DFT results

InBSb2 [R3m] / AM05 / conventional cell volume (hexagonal axes, Z = 3): 308.6 Å³
LiAlAs2O7 [C2] / r2SCAN+rVV10 / conventional cell volume: 235.2 Å³ / number of formula units Z: 2
TiPdSi [P4/nmm] / PBEsol / conventional cell volume (Z = 2): 87.90 Å³ / volume per atom: 14.65 Å³
SrMg2Cu2 [I4/mmm] / optB88-vdW / conventional cell volume (Z = 2): 219.7 Å³ / volume per atom: 21.97 Å³
AlB5N6 [P-6m2] / r2SCAN+D3(BJ) / conventional cell volume: 121.3 Å³ / number of formula units Z: 1 / volume per atom: 10.11 Å³
Ag2HgGeTe3Se [Cm] / r2SCAN+rVV10 / conventional cell volume: 478.4 Å³ / number of formula units Z: 2
CoCu3 [R-3m] / PBEsol / conventional cell volume (hexagonal axes, 12 atoms): 132.9 Å³
ZrTiCr4 [P-3m1] / r2SCAN / conventional cell volume: 173.3 Å³ / number of atoms in the cell: 12
GaAlO3 [R32] / SevenNet-0+D3(BJ) (machine-learned potential) / conventional cell volume (hexagonal axes): 277.4 Å³ / number of formula units Z: 6
Ac4SiS3 [I4/mmm] / r2SCAN+rVV10 / conventional cell volume: 475.8 Å³ / number of atoms in the cell: 16
AlInB4N6 [Cm] / PET-MAD-S 1.6 (machine-learned potential) / conventional cell volume: 232.0 Å³ / number of atoms in the cell: 24
MnCr2S4 (manganese thiochromite) [C2/m] / PBEsol / conventional cell volume: 220.4 Å³ / number of formula units Z: 2 / volume per atom: 15.74 Å³
BaSn2 [P-3m1] / r2SCAN+rVV10 / conventional cell volume: 105.7 Å³ / number of atoms in the cell: 3
BePbN2 [I-42d] / MACE-MPA-0 (machine-learned potential) / conventional cell volume (Z = 4): 192.1 Å³
TlHgCl3 [Pnma] / r2SCAN+rVV10 / conventional cell volume (Z = 4): 536.0 Å³
Au3InSb2 [I4/mmm] / r2SCAN / conventional cell volume: 278.3 Å³ / number of formula units Z: 2
Hf2TiS6 [R-3] / HSE06+D3(BJ) / conventional cell volume (hexagonal axes): 537.1 Å³ / number of formula units Z: 3 / volume per atom: 19.89 Å³
Ag2CuSnSe3S [Cm] / r2SCAN+rVV10 / conventional cell volume: 385.3 Å³ / number of atoms in the cell: 16 / volume per atom: 24.08 Å³
Ba2SrMg2Bi4 [C2/m] / PET-OMAD-S (machine-learned potential) / conventional cell volume (18 atoms): 619.6 Å³
LiTe2S [Cm] / r2SCAN+SOC / conventional cell volume (Z = 2): 213.2 Å³
L12 Ni3Ge / LDA / conventional cell volume (Z = 1): 42.36 Å³ / volume per atom: 10.59 Å³
NdMnSi2 [Cmcm] / r2SCAN / conventional cell volume: 296.5 Å³ / number of formula units Z: 4 / volume per atom: 18.53 Å³
Rh2CuTi3 [Cmmm] / r2SCAN+rVV10 / conventional cell volume (Z = 2): 173.3 Å³ / volume per atom: 14.44 Å³
ScNbO4 (scandium niobate) [Pc] / r2SCAN / conventional cell volume: 132.2 Å³ / number of formula units Z: 2 / volume per atom: 11.02 Å³
VPtGe [P21/m] / BEEF-vdW / conventional cell volume: 89.53 Å³ / number of atoms in the cell: 6
Zr4NiCu [Cmmm] / r2SCAN+rVV10 / conventional cell volume: 224.4 Å³ / number of atoms in the cell: 12 / volume per atom: 18.70 Å³
KRbH2F4 [I422] / LDA / conventional cell volume: 210.5 Å³ / number of atoms in the cell: 16
MgZn2S2Se [Imm2] / r2SCAN / conventional cell volume: 259.5 Å³ / number of formula units Z: 2 / volume per atom: 21.63 Å³
Mo2TaNbC4 [Pmmm] / PBEsol / conventional cell volume: 84.56 Å³ / number of atoms in the cell: 8
Zr6SiSb2 [P-62m] / PET-MAD-S 1.6 (machine-learned potential) / conventional cell volume (Z = 1): 197.2 Å³ / volume per atom: 21.91 Å³
Ge5Sn3 [R3m] / optB88-vdW / conventional cell volume (hexagonal axes, 24 atoms): 691.1 Å³
Sc2Ti3Ni9In5 [C2] / r2SCAN / conventional cell volume (Z = 2): 569.6 Å³